Crystal	Symmetry	Functional	Result
Ca2 Ni1 O6 Sb1	Fm-3m, no. 225	PBEsol	unit cell volume (Z = 4) 454.6 Å³; volume per atom 11.37 Å³
hcp Al	-	PBEsol	unit cell volume 32.61 Å³; number of atoms in the cell 2; volume per atom 16.31 Å³
Ba1 Cu1 Sn1	P-6m2, no. 187	WC	unit cell volume (3 atoms) 86.19 Å³
N8 Si5 Sn1	R-3m, no. 166	PBEsol	unit cell volume (hexagonal axes, 42 atoms) 382.2 Å³; volume per atom 9.100 Å³
SrCaY2Au4Zn4	C2/m	r²SCAN+D3(BJ)-ATM	unit cell volume (24 atoms) 525.0 Å³; volume per atom 21.88 Å³
Hg3 S3 Se2 Zn2	Cm, no. 8	PBE	unit cell volume (20 atoms) 511.0 Å³
Si3S7	P-1	r²SCAN+rVV10	unit cell volume (40 atoms) 980.8 Å³
Pb3Ta2O8	R-3m	PBEsol	unit cell volume (hexagonal axes) 623.3 Å³; number of formula units Z 3
C1 Si1	Pbam, no. 55	r²SCAN	unit cell volume 333.4 Å³; number of formula units Z 16
LiLuO2	P21/m	HSE06	unit cell volume 84.08 Å³; number of atoms in the cell 8
B1 Cl1 H4 Na2	P4/nbm, no. 125	r²SCAN+rVV10	unit cell volume 189.4 Å³; number of atoms in the cell 16
Ge1 Mo1 Si3 W1	Pm, no. 6	PBEsol	unit cell volume (12 atoms) 164.9 Å³
NbN	P-62m	PBEsol	unit cell volume 67.48 Å³; number of atoms in the cell 6
Ti3NbC4	I4/mmm	r²SCAN	unit cell volume (Z = 2) 166.9 Å³
O1 Zn1	-	revPBE	unit cell volume 50.64 Å³; number of formula units Z 2; volume per atom 12.66 Å³
P1 Rb1 Se4 Sr1	P21/m, no. 11	r²SCAN+rVV10	unit cell volume 423.4 Å³; number of formula units Z 2; volume per atom 30.24 Å³
WMoS4	Cm	rev-vdW-DF2	unit cell volume 214.7 Å³; number of formula units Z 2; volume per atom 17.89 Å³
Cs2 Li2 Se4 Zr1	C222, no. 21	HSE06	unit cell volume 587.2 Å³; number of formula units Z 2
Br1 Cl1 Ni1	R3m, no. 160	LDA	unit cell volume (hexagonal axes, Z = 3) 178.8 Å³; volume per atom 19.87 Å³
Al5 Ir1 Nb2	C2/m, no. 12	HSE03	unit cell volume (Z = 2) 252.8 Å³; volume per atom 15.80 Å³
Co2 K1 Te2	I4/mmm, no. 139	r²SCAN	unit cell volume (Z = 2) 251.9 Å³
HoRu2SiC	Cmcm	r²SCAN	unit cell volume 296.0 Å³; number of formula units Z 4
LuScBe2Ga2	P-6m2	r²SCAN	unit cell volume (Z = 1) 96.90 Å³
Al1 N1 W1	P4/nmm, no. 129	PBE	unit cell volume 75.06 Å³; number of formula units Z 2; volume per atom 12.51 Å³
Li2CoSnS4	I-42m	PET-OMat-S (machine-learned potential)	unit cell volume 335.9 Å³; number of formula units Z 2
NaAgNi2V2O8	P-1	r²SCAN+rVV10	unit cell volume (28 atoms) 367.4 Å³
Cl4 In2 Rb1 Tl1	P2/m, no. 10	r²SCAN	unit cell volume 269.4 Å³; number of formula units Z 1; volume per atom 33.68 Å³
H6 Li1 N3 Sn1	P21/c, no. 14	r²SCAN+rVV10	unit cell volume (44 atoms) 462.9 Å³
Al3 Ge2 La3 Ni1	P-62m, no. 189	PBEsol	unit cell volume 193.4 Å³; number of formula units Z 1
Ge1 O4 Ti1	Cmmm, no. 65	SevenNet-0 (machine-learned potential)	unit cell volume (Z = 2) 123.0 Å³
Cl1 O2 Sb1 Zn1	P21/m, no. 11	HSE06+D3	unit cell volume (Z = 2) 157.8 Å³
Cr2 F8 Li1 Mn1	Cmm2, no. 35	r²SCAN+U	unit cell volume 283.2 Å³; number of atoms in the cell 24